First-principles data

FeCoPtNi (Pmmm) was studied in PBEsol+SOC, where its net magnetic moment per formula unit equals 5.45 μB.

CaEu$_3$N$_2$H$_2$ (Cm) was studied in r2SCAN meta-GGA, where its net magnetic moment per formula unit equals 21.00 μB.

Within mBJ, MnGaNO (Pca21) (remark: not the ground state) is found to have a net magnetic moment per formula unit of 5.0 μB.

Sb2Te2S (R-3m) was studied in rev-vdW-DF2, where its net magnetic moment per formula unit equals 0.00 μB.

Within r2SCAN meta-GGA, Mo$_3$Ru$_3$H$_4$ (P3m1) is found to have a net magnetic moment per formula unit of 0.00 μB.

Within r2SCAN meta-GGA, Zr$_5$CdP$_4$ (P-3m1) is found to have a net magnetic moment per formula unit of 0.00 μB.

Rb$_5$Tl$_2$Pb$_2$F$_{11}$ (I4/mmm) was studied in r2SCAN meta-GGA, where its net magnetic moment per formula unit equals 0.00 μB.

Within DFT (PBEsol), Ag$_8$In$_8$Te$_7$Se$_8$Cl (C2) is found to have a net magnetic moment per formula unit of 0.00 μB.

Within LDA (VWN), MnHg (Pm-3m) is found to have a net magnetic moment per formula unit of 0.00 μB.

CoCu7Pd (Imm2) was studied in DFT (PBEsol) (remark: another spin order may be lower), where its net magnetic moment per formula unit equals 1.39 μB.

Ba$_4$ZnMo$_3$O$_{12}$ (Im-3m) was studied in r2SCAN meta-GGA (remark: the magnetic order is undecided), where its net magnetic moment per formula unit equals 1.11 μB.

SnNi$_2$S$_3$ (P-3m1) was studied in r2SCAN meta-GGA (remark: doubtful; other calculations of this phase find no net moment), where its net magnetic moment per formula unit equals 0.93 μB.

EuICl (P4/nmm) was studied in r2SCAN+rVV10, where its net magnetic moment per formula unit equals 7.00 μB.

RhAs$_2$O$_6$ (P4$_2$/mnm) was studied in r2SCAN meta-GGA, where its net magnetic moment per formula unit equals 0.00 μB.

Within r2SCAN meta-GGA, NbMoBe$_4$ (P-3m1) is found to have a net magnetic moment per formula unit of 0.00 μB.

Within MS-PBEl, Heusler MnCo2Si (Fm-3m) is found to have a net magnetic moment per formula unit of 5.0 μB.